crystal; symmetry; case; theory; remark; result
K₃O₈P₂Sc; P3̄; -; r2SCAN meta-GGA; -; "second-order elastic constant C11 160 GPa; second-order elastic constant C12 52.0 GPa; second-order elastic constant C13 39.6 GPa; second-order elastic constant C33 68.0 GPa; second-order elastic constant C44 23.8 GPa; second-order elastic constant C14 0.6 GPa"
Zr-Pd-Ga compound Zr₂PdGa₃; P6₃/mmc; -; r2SCAN meta-GGA; -; "volume-specific absorption cross-section σ_abs/V of a small sphere in H₂O (400–700 nm) 14 μm²/μm³; volume-specific absorption cross-section σ_abs/V of a small sphere in H₂O (700–1350 nm) 5.6 μm²/μm³"
Hf-Ta-Zn compound Hf₂TaZn; P4/mmm; -; r2SCAN meta-GGA; -; electronic DOS at the Fermi energy 0.94 per eV per atom
cubic O₃Y₂; Ia3̄; defect pair of O-site F and an Y vacancy defect; PBE0; "the host may rearrange around F_O–v_Y(+2); the host may rearrange around v_Y(+1)"; binding energy of the complex (positive = bound) for F_O (q = +1) + Vac_Y (q = +1) ⇌ (F_O-Vac_Y) (q = +2) 0.71 eV
CaMg₃O₁₂Si₄; C2; -; r2SCAN meta-GGA; -; "Vzz at the Ca nucleus 4.63 ×10²¹ V/m²; (Vxx − Vyy)/Vzz at the Ca site 0.89; magnitude of CQ(Ca) 4.57 MHz; max. NQR freq. (Ca) 0.896 MHz"
a-Ge–Te–S (21 at.% Ge, 45 at.% Te and 34 at.% S); -; -; r2SCAN with HSE06's shift; a learned potential made the glass; index of refraction (n) for 1550 nm light 3.424
hafnium vanadium nickel arsenide (HfV₂Ni₄As₄); Pm; -; r2SCAN meta-GGA; -; "Vzz at the Hf nucleus -12.2 ×10²¹ V/m²; (Vxx − Vyy)/Vzz at the Hf site 0.75; magnitude of CQ(Hf) 995 MHz; max. NQR freq. (Hf) 200 MHz"
strontium zinc tin nitride (Sr₂ZnSnN); P2₁/m; -; r2SCAN+rVV10; -; "Zn 3d PDOS per atom integrated over occupied states 9.9; occupied Zn 3d band center relative to the Fermi level -6.94 eV; Sn 5s PDOS per atom integrated over occupied states 1.7; occupied Sn 5s band center relative to the Fermi level -6.61 eV; Sn 5p PDOS per atom integrated over occupied states 3.8; occupied Sn 5p band center relative to the Fermi level -1.13 eV"